## Ca₃Hf₂N₆Nb in C2/m, #12
r²SCAN results
volume-normalized absorption cross section of a small nanosphere in water (400–700 nm): 5.2 μm²/μm³
volume-normalized absorption cross section of a small nanosphere in water (700–1350 nm): 18 μm²/μm³

## C₉H₁₃N₅O₅ in P2₁, #4
r2SCAN+rVV10 results
energy separation between the two highest valence bands: 0.00 eV

## CoCuS₄Ti in Imma, #74
r²SCAN results
imaginary dielectric function ε2 (interband only) at 0.5 eV: 14
imaginary dielectric function ε2 (interband only) at 0.75 eV: 16
imaginary dielectric function ε2 (interband only) at 1 eV: 13
imaginary dielectric function ε2 (interband only) at 1.25 eV: 9.1
imaginary dielectric function ε2 (interband only) at 1.5 eV: 9.5
imaginary dielectric function ε2 (interband only) at 2 eV: 14

## KNaO₅Si₂ in P2₁/c, #14
r²SCAN results
pressure coefficient of the band gap dE_g/dP: 96.9 meV/GPa
computed volumetric deformation potential of the energy gap: -4.26 eV
computed rate of change of the minimum vertical gap with the natural logarithm of volume: -4.26 eV
bulk modulus (K): 43.9 GPa

## Ca₇N₉NbSi₂ in P2₁/m, #11, free carriers (electrons)
HSE06+SOC results
thermopower at 600 K for a doping level of 1e+18 cm⁻³: -563 uV/K
thermopower at 600 K for a doping level of 1e+19 cm⁻³: -366 uV/K
thermopower at 600 K for a doping level of 1e+20 cm⁻³: -179 uV/K
thermopower at 600 K for a doping level of 1e+21 cm⁻³: -37 uV/K

## C₄Sc₄Zr in I4/m, #87
r²SCAN results
remark: the magnetic order is undecided
maximum local magnetic moment: 0.10 Bohr magnetons
magnetization: 0.07 T
Fermi-level spin polarization magnitude: 14 %

## α-SnO in P4/nmm
r2SCAN+rVV10 results
Sn root mean square displacement (1D RMSD) at 0 K: 0.038 Å
O root mean square displacement (1D RMSD) at 0 K: 0.060 Å

## Al₃Ga₂Y₃ in Cmcm, #63
r²SCAN results
density of states at the Fermi energy: 0.46 per eV per atom

## YO in R-3m
r²SCAN results
phonon band centre: 267 cm^-1
Debye temperature from the first moment of the phonon density of states: 513 K
widest phononic band gap: 0 cm^-1
ZPVE: 49.7 meV/atom
cV(298 K): 0.406 kJ/(kg K)

## Cu3ZnFe4O12 in Im-3
r²SCAN results
mean Fe spin magnetic moment including the spin polarization it induces: 4.27 Bohr magnetons

## 6H-perovskite Ba₃O₉Ru₂Zn
r²SCAN results
nearest-neighbour Ru–O distance: 1.90 Å
nearest-neighbour Zn–O distance: 2.09 Å
nearest-neighbour Ba–O distance: 2.89 Å

## MgAg(110) [Pm3̄m]/KSmS₂(101̄4) [R3̄m] interface, fit 2
r2SCAN+rVV10 results
closest atomic contact across the interface: 2.64 Å
interfacial dipole energy: 1.34 eV

## Fm-3m Na2Te(111) on R-3 CaSnF6(01-12)
r2SCAN+rVV10 with HSE06 band edges results
VBO (Na₂Te relative to CaSnF₆): 6.59 eV
CBO (Na₂Te relative to CaSnF₆): 1.33 eV

## Cu₂Te₄W in I4̄2m, #121
r2SCAN+rVV10 results
heat of formation: -0.06 eV per atom

## rhombohedral BaO₃Ti, O-site vacancy, in the growth limit that most favours this defect
r2SCAN with HSE06 band edges results
remark: further charges may be stable
defect formation enthalpy with the Fermi energy at midgap: -2.46 eV

## CF₂GdY in P3m1, #156
r²SCAN results
mean Bader basin volume V_Bader of Gd: 15.7 Å3
mean Bader basin volume V_Bader of Y: 13.5 Å3
mean Bader basin volume V_Bader of C: 20.1 Å3
mean Bader basin volume V_Bader of F: 13.0 Å3